DFT results

YAl$_{2}$N$_{3}$ (Cmc2$_{1}$) / r2SCAN meta-GGA / S$_{vib}$ at 50 K: 4.2 J/(mol K) / S$_{vib}$ at 100 K: 16.8 J/(mol K) / S$_{vib}$ at 200 K: 51.6 J/(mol K) / S$_{vib}$ at 298 K: 86.4 J/(mol K) / S$_{vib}$ at 600 K: 169.8 J/(mol K) / S$_{vib}$ at 1000 K: 241.2 J/(mol K)
Ir$_{2}$TiAl (I4/mmm) / r2SCAN meta-GGA / S$_{vib}$ at 50 K: 11.6 J/(mol K) / S$_{vib}$ at 100 K: 38.0 J/(mol K) / S$_{vib}$ at 200 K: 86.4 J/(mol K) / S$_{vib}$ at 298 K: 121.2 J/(mol K) / S$_{vib}$ at 600 K: 187.6 J/(mol K) / S$_{vib}$ at 1000 K: 238.0 J/(mol K)
Pt$_{3}$GaO$_{8}$ (R$\bar{3}$m) / r2SCAN+rVV10 / S$_{vib}$ at 50 K: 19 J/(mol K) / S$_{vib}$ at 100 K: 55 J/(mol K) / S$_{vib}$ at 200 K: 134 J/(mol K) / S$_{vib}$ at 298 K: 210 J/(mol K) / S$_{vib}$ at 600 K: 384 J/(mol K) / S$_{vib}$ at 1000 K: 529 J/(mol K)
Ca3YRhO6 (R-3c) / r2SCAN meta-GGA / S$_{vib}$ at 50 K: 10 J/(mol K) / S$_{vib}$ at 100 K: 50 J/(mol K) / S$_{vib}$ at 200 K: 146 J/(mol K) / S$_{vib}$ at 298 K: 228 J/(mol K) / S$_{vib}$ at 600 K: 398 J/(mol K) / S$_{vib}$ at 1000 K: 534 J/(mol K)
K$_{2}$SiAs$_{2}$ (Ibam) / r2SCAN+rVV10 / S$_{vib}$ at 50 K: 26.0 J/(mol K) / S$_{vib}$ at 100 K: 72.0 J/(mol K) / S$_{vib}$ at 200 K: 138.5 J/(mol K) / S$_{vib}$ at 298 K: 183.5 J/(mol K) / S$_{vib}$ at 600 K: 267.5 J/(mol K) / S$_{vib}$ at 1000 K: 330.5 J/(mol K)
NbO$_{2}$I (Pnma) / r2SCAN+rVV10 / S$_{vib}$ at 50 K: 12.0 J/(mol K) / S$_{vib}$ at 100 K: 34.4 J/(mol K) / S$_{vib}$ at 200 K: 73.6 J/(mol K) / S$_{vib}$ at 298 K: 103.6 J/(mol K) / S$_{vib}$ at 600 K: 165.2 J/(mol K) / S$_{vib}$ at 1000 K: 214.0 J/(mol K)
cubic K2SiF6 (Fm-3m) / r2SCAN meta-GGA / S$_{vib}$ at 50 K: 28.8 J/(mol K) / S$_{vib}$ at 100 K: 80.1 J/(mol K) / S$_{vib}$ at 200 K: 163.8 J/(mol K) / S$_{vib}$ at 298 K: 229.5 J/(mol K) / S$_{vib}$ at 600 K: 366.3 J/(mol K) / S$_{vib}$ at 1000 K: 476.1 J/(mol K) [lab value: standard entropy = 226 J/(mol K) (298 K)]
AgZnGaSe$_{3}$ (Cm) / r2SCAN+rVV10 / S$_{vib}$ at 50 K: 40.8 J/(mol K) / S$_{vib}$ at 100 K: 96.0 J/(mol K) / S$_{vib}$ at 200 K: 180.0 J/(mol K) / S$_{vib}$ at 298 K: 235.2 J/(mol K) / S$_{vib}$ at 600 K: 337.2 J/(mol K) / S$_{vib}$ at 1000 K: 412.8 J/(mol K)
BaBi$_{2}$O$_{4}$ (C2/m) / r2SCAN+rVV10 / S$_{vib}$ at 50 K: 31.5 J/(mol K) / S$_{vib}$ at 100 K: 79.1 J/(mol K) / S$_{vib}$ at 200 K: 154.7 J/(mol K) / S$_{vib}$ at 298 K: 210.7 J/(mol K) / S$_{vib}$ at 600 K: 322.0 J/(mol K) / S$_{vib}$ at 1000 K: 408.8 J/(mol K)
half-Heusler TiPtSn (F$\bar{4}$3m) / r2SCAN meta-GGA / S$_{vib}$ at 50 K: 9.3 J/(mol K) / S$_{vib}$ at 100 K: 32.4 J/(mol K) / S$_{vib}$ at 200 K: 72.0 J/(mol K) / S$_{vib}$ at 298 K: 99.3 J/(mol K) / S$_{vib}$ at 600 K: 149.7 J/(mol K) / S$_{vib}$ at 1000 K: 187.5 J/(mol K)
LaCoB$_{3}$O$_{7}$ (Cmme) / r2SCAN+U / S$_{vib}$ at 50 K: 7 J/(mol K) / S$_{vib}$ at 100 K: 30 J/(mol K) / S$_{vib}$ at 200 K: 89 J/(mol K) / S$_{vib}$ at 298 K: 148 J/(mol K) / S$_{vib}$ at 600 K: 298 J/(mol K) / S$_{vib}$ at 1000 K: 434 J/(mol K)
SrZnCoF$_{6}$ (P$\bar{3}$1c) / r2SCAN+U / S$_{vib}$ at 50 K: 22.5 J/(mol K) / S$_{vib}$ at 100 K: 72.0 J/(mol K) / S$_{vib}$ at 200 K: 169.2 J/(mol K) / S$_{vib}$ at 298 K: 243.0 J/(mol K) / S$_{vib}$ at 600 K: 388.8 J/(mol K) / S$_{vib}$ at 1000 K: 501.3 J/(mol K)
Sr$_{2}$Ca(BO$_{3}$)$_{2}$ (C2/m) / r2SCAN meta-GGA / S$_{vib}$ at 50 K: 14 J/(mol K) / S$_{vib}$ at 100 K: 57 J/(mol K) / S$_{vib}$ at 200 K: 143 J/(mol K) / S$_{vib}$ at 298 K: 212 J/(mol K) / S$_{vib}$ at 600 K: 363 J/(mol K) / S$_{vib}$ at 1000 K: 492 J/(mol K)
BiSe$_{2}$ (C2/m) / r2SCAN+rVV10 / S$_{vib}$ at 50 K: 27.6 J/(mol K) / S$_{vib}$ at 100 K: 61.8 J/(mol K) / S$_{vib}$ at 200 K: 107.7 J/(mol K) / S$_{vib}$ at 298 K: 136.2 J/(mol K) / S$_{vib}$ at 600 K: 187.8 J/(mol K) / S$_{vib}$ at 1000 K: 225.6 J/(mol K)
La$_{2}$MnVO$_{6}$ (P2$_{1}$/c) / r2SCAN+U / S$_{vib}$ at 50 K: 17 J/(mol K) / S$_{vib}$ at 100 K: 60 J/(mol K) / S$_{vib}$ at 200 K: 152 J/(mol K) / S$_{vib}$ at 298 K: 228 J/(mol K) / S$_{vib}$ at 600 K: 385 J/(mol K) / S$_{vib}$ at 1000 K: 508 J/(mol K)
BaGdCl$_{5}$ (C2/c) / r2SCAN+rVV10 / S$_{vib}$ at 50 K: 34.3 J/(mol K) / S$_{vib}$ at 100 K: 97.3 J/(mol K) / S$_{vib}$ at 200 K: 195.3 J/(mol K) / S$_{vib}$ at 298 K: 260.4 J/(mol K) / S$_{vib}$ at 600 K: 379.4 J/(mol K) / S$_{vib}$ at 1000 K: 467.6 J/(mol K)